* Ca₂YSbO₆ [R3̄, #148]: r2SCAN meta-GGA vibrational free energy at 50 K 62 meV atom⁻¹, vibrational free energy at 100 K 60 meV atom⁻¹, vibrational free energy at 200 K 51 meV atom⁻¹, vibrational free energy at 298 K 33 meV atom⁻¹, vibrational free energy at 600 K -57 meV atom⁻¹, vibrational free energy at 1000 K -233 meV atom⁻¹
* ScRuSbO₆ [P4₂nm, #102]: r2SCAN meta-GGA vibrational free energy at 50 K 73 meV atom⁻¹, vibrational free energy at 100 K 72 meV atom⁻¹, vibrational free energy at 200 K 66 meV atom⁻¹, vibrational free energy at 298 K 52 meV atom⁻¹, vibrational free energy at 600 K -23 meV atom⁻¹, vibrational free energy at 1000 K -178 meV atom⁻¹
* Ca2MoO4 [Pbca]: r2SCAN+U vibrational free energy at 50 K 61 meV atom⁻¹, vibrational free energy at 100 K 59 meV atom⁻¹, vibrational free energy at 200 K 51 meV atom⁻¹, vibrational free energy at 298 K 34 meV atom⁻¹, vibrational free energy at 600 K -54 meV atom⁻¹, vibrational free energy at 1000 K -227 meV atom⁻¹
* VP₂O₇ [C2/c, #15]: r2SCAN+U vibrational free energy at 50 K 99 meV atom⁻¹, vibrational free energy at 100 K 98 meV atom⁻¹, vibrational free energy at 200 K 92 meV atom⁻¹, vibrational free energy at 298 K 79 meV atom⁻¹, vibrational free energy at 600 K 11 meV atom⁻¹, vibrational free energy at 1000 K -129 meV atom⁻¹
* Sn2GeF6 [P-1]: r2SCAN meta-GGA vibrational free energy at 50 K 37 meV atom⁻¹, vibrational free energy at 100 K 32 meV atom⁻¹, vibrational free energy at 200 K 12 meV atom⁻¹, vibrational free energy at 298 K -18 meV atom⁻¹, vibrational free energy at 600 K -152 meV atom⁻¹, vibrational free energy at 1000 K -388 meV atom⁻¹
* CaAg2MgF6 [P21/c]: r2SCAN meta-GGA vibrational free energy at 50 K 41 meV atom⁻¹, vibrational free energy at 100 K 38 meV atom⁻¹, vibrational free energy at 200 K 21 meV atom⁻¹, vibrational free energy at 298 K -6 meV atom⁻¹, vibrational free energy at 600 K -128 meV atom⁻¹, vibrational free energy at 1000 K -347 meV atom⁻¹
* c-BN: r2SCAN meta-GGA vibrational free energy at 50 K 159 meV atom⁻¹, vibrational free energy at 100 K 159 meV atom⁻¹, vibrational free energy at 200 K 159 meV atom⁻¹, vibrational free energy at 298 K 157 meV atom⁻¹, vibrational free energy at 600 K 133 meV atom⁻¹, vibrational free energy at 1000 K 60 meV atom⁻¹
* Sc₄Ru₇Ge₆ [Im3̄m, #229]: r2SCAN meta-GGA vibrational free energy at 50 K 32 meV atom⁻¹, vibrational free energy at 100 K 29 meV atom⁻¹, vibrational free energy at 200 K 12 meV atom⁻¹, vibrational free energy at 298 K -16 meV atom⁻¹, vibrational free energy at 600 K -144 meV atom⁻¹, vibrational free energy at 1000 K -373 meV atom⁻¹